Calculated properties

1. GaH2P3O10·2H2O (space group P2/c), holes: HSE06+SOC (remark: The holes are so heavy that they may hop rather than move in bands, which the calculation assumes) Seebeck coefficient at 900 K and a carrier concentration of 1e+18 cm⁻³ 788 μV K⁻¹, Seebeck coefficient at 900 K and a carrier concentration of 1e+19 cm⁻³ 590 μV K⁻¹, Seebeck coefficient at 900 K and a carrier concentration of 1e+20 cm⁻³ 392 μV K⁻¹, Seebeck coefficient at 900 K and a carrier concentration of 1e+21 cm⁻³ 194 μV K⁻¹
2. LaRhGa5 (space group P4/mmm): DFT-r2SCAN C11 169 GPa, C12 34.5 GPa, C13 51.5 GPa, C33 161 GPa, C44 51.5 GPa, C66 43.5 GPa
3. KHgCoCl6 (space group C2): r2SCAN+U+rVV10 cell volume per atom 30.1 A^3/atom
4. Gd3Si2O8Br (space group Ima2): DFT-r2SCAN E_hull 0.0 meV per atom, cohesive energy (E_coh) 6.63 eV atom⁻¹, mass density 6.16 g/cm^3
5. Tl2PbTcCl8 (space group P-1): r2SCAN+rVV10 heat of formation -1.19 eV atom⁻¹
6. TaMn2Fe5 (space group I4/mmm): DFT-r2SCAN (remark: elastically unstable) C11 153 GPa, C12 227 GPa, C13 74.9 GPa, C33 267 GPa, C44 72.3 GPa, C66 163 GPa
7. V3MoO6 (space group R3), element: V: PBEsol+U+V average Hubbard interaction ⟨U⟩ by the linear-response (LR) method 6.03 eV, average intersite interaction V with the ligands from linear-response theory 1.09 eV, d character of the VBM (PBEsol+U+V) 61 %
8. Ca2Pd2AgIn5 (space group P4/mbm): DFT-r2SCAN theoretical energy gap 0.00 eV
9. CsSrGaF6 (space group P312): DFT-r2SCAN avg. Bader vol. (Cs) 38.3 Å³, avg. Bader vol. (Sr) 18.1 Å³, avg. Bader vol. (Ga) 6.5 Å³, avg. Bader vol. (F) 17.3 Å³
10. La2Mg4RhIr (space group Amm2): DFT-r2SCAN C11 77.2 GPa, C12 63.5 GPa, C13 38.1 GPa, C22 70.7 GPa, C23 47.7 GPa, C33 112 GPa
11. V2MoZn (space group P4/mmm): DFT-r2SCAN distance between the nearest vanadium and molybdenum atoms 2.61 angstrom, distance between the nearest vanadium and zinc atoms 2.67 angstrom
12. K2InNpO6 (space group Fm-3m): DFT-HSE06 theoretical energy gap 2.86 eV
13. KHg2F7 (space group Cmmm): DFT-r2SCAN total DOS at the Fermi energy calculated with SOC 0.28 per eV per atom
14. BaZnP2O7 (space group P-1), Zn vacancy defect: r2SCAN with HSE06 band edges no. of unpaired electrons for defect charge +2 0.00, no. of unpaired electrons for defect charge -1 1, no. of unpaired electrons for defect charge -2 0.00
15. ZnSe/Zn0.3125Mg0.6875Se on GaAs(110): HSE06+SOC conduction band offset ΔEc (positive if lower in ZnSe) 0.258 eV, valence band offset ΔEv (positive if lower in Zn0.3125Mg0.6875Se) 0.429 eV, theoretical band gap Eg of ZnSe 2.318 eV, theoretical band gap Eg of Zn0.3125Mg0.6875Se 3.005 eV
16. SrPt3Au2 (space group P6/mmm): DFT-r2SCAN B0 147 GPa
17. Pb7Bi4Se13 (space group P-1): DFT-PBEsol theoretical largest eigenvalue gap in the neighborhood of the Fermi level 0.405 eV, theoretical highest occupied to lowest unoccupied eigenvalue gap 0.405 eV [lab value: Pb7Bi4Se13 (monoclinic, C2/m): band gap = 0.29 eV]
18. MnFeCuGe2 (space group Pmma): DFT-r2SCAN Mn-site Vzz 5.80 ×10²¹ V/m², ηQ(Mn) 0.82, modulus of the manganese nuclear quadrupole coupling e²Qq/h 46.2 MHz, highest-frequency Mn NQR line 12.6 MHz, Fe-site Vzz 4.08 ×10²¹ V/m², ηQ(Fe) 0.61
19. CaAu2(SO4)4 (space group C2/m), holes: HSE06+SOC (remark: The holes are so heavy that they may hop rather than move in bands, which the calculation assumes) Seebeck coefficient at 300 K and a carrier concentration of 1e+18 cm⁻³ 776 μV K⁻¹, Seebeck coefficient at 300 K and a carrier concentration of 1e+19 cm⁻³ 578 μV K⁻¹, Seebeck coefficient at 300 K and a carrier concentration of 1e+20 cm⁻³ 379 μV K⁻¹, Seebeck coefficient at 300 K and a carrier concentration of 1e+21 cm⁻³ 173 μV K⁻¹
20. Cs4AsF (space group C2/c): r2SCAN+rVV10 effective electron mass in the a direction 0.21 m0, electron mass parallel to the b-axis 0.23 m0, electron effective mass perpendicular to the ab plane 0.27 m0
21. CuGePS (space group R3m), C substitutional on P, growth conditions most conducive to defect formation: r2SCAN with HSE06 band edges E_form (EF at midgap) 1.95 eV
22. Ca2MnCrO6 (space group P-1): DFT-HSE06 max abs(m) in Mn atomic spheres 2.60 μ_B, max abs(m) in Cr atomic spheres 1.67 μ_B
23. wurtzite ZnO, Pm substitutional on Zn, growth conditions most conducive to defect formation: r2SCAN with HSE06 band edges (remark: further charges may be stable) defect formation energy of the +1 charge state for EF at the valence band edge -1.41 eV, defect formation energy of the 0 charge state for EF at the valence band edge 1.09 eV
24. CrTh3N6 (space group Cmc2_1): r2SCAN shifted to the HSE06 gap refractive index n (λ → ∞) 2.76, electronic dielectric constant 7.62, real part of the complex refractive index at 589 nm 3.00, Δn(λ → ∞) 0.122, double refraction for 589 nm light 0.170, energy at which direct absorption first reaches 1 per micrometre 2.71 eV
25. I-42d ZnSnSb2(101) on I-42d AgAlTe2(101), fit 2: DFT-HSE06 (remark: this method missed its lab check) valence band offset ΔEv (positive if lower in AgAlTe2) 0.59 eV, conduction band offset ΔEc (positive if lower in AgAlTe2) -1.02 eV
26. Rh5Pt (space group P4/mmm): DFT-r2SCAN bare Drude plasma energy 8.75 eV, lowest unscreened intraband plasma energy over electric-field directions 8.29 eV, energy of the lowest-lying plasmon 8.79 eV, quasi-static Q_LSPR (−ε1/ε2) at 633 nm 1.2, solar absorptance of an opaque sample 16 %, VLT (10 nm film) 11 %
27. CoNi5 (space group P4/mmm): r2SCAN-L D(E) averaged from about 0.2 eV below to about 0.2 eV above EF 1.226 states/eV per atom, DOS spin polarization near EF -74.87 %, largest atomic spin magnetic moment 1.733 μ_B
28. Ni2CuIn2 (space group P-3m1): PBEsol+DMFT maximum long-time d-shell magnetic moment in the paramagnetic phase 0.063 μ_B, largest instantaneous d-shell magnetic moment 0.959 μ_B, quasiparticle mass enhancement 1/Z 1.261
29. Sr2InF7 (space group P2_1/c): DFT-r2SCAN E_hull 0.0 meV per atom, cohesive energy (E_coh) 4.92 eV atom⁻¹, mass density 5.04 g/cm^3
30. Lu2WO6 (space group P2_12_12_1), Mn substitutional on W: r2SCAN with HSE06 band edges (0/+1) charge transition level above the VBM 0.94 eV, (0/+1) charge transition level below the CBM 4.03 eV, (−1/0) charge transition level above the VBM 1.53 eV, (−1/0) charge transition level below the CBM 3.43 eV, (−2/−1) charge transition level above the VBM 1.95 eV, (−2/−1) charge transition level below the CBM 3.02 eV
31. amorphous In39Sn39Ge22 oxide: r2SCAN+rVV10 (remark: a learned potential made the glass) harmonic vibrational heat capacity per unit mass at 100 K 0.166 J/g·K, harmonic vibrational heat capacity per unit mass at 150 K 0.246 J/g·K, harmonic vibrational heat capacity per unit mass at 200 K 0.307 J/g·K, harmonic vibrational heat capacity per unit mass at 250 K 0.354 J/g·K, harmonic vibrational heat capacity per unit mass at 300 K 0.388 J/g·K, harmonic vibrational heat capacity per unit mass at 400 K 0.433 J/g·K
32. Tb3InS6 (space group Pnnm), (1 1 0) surface, top layer a half layer of In2S4, then S, from the bulk band edges: DFT-r2SCAN (remark: 4f levels left out) surface IP 6.34 eV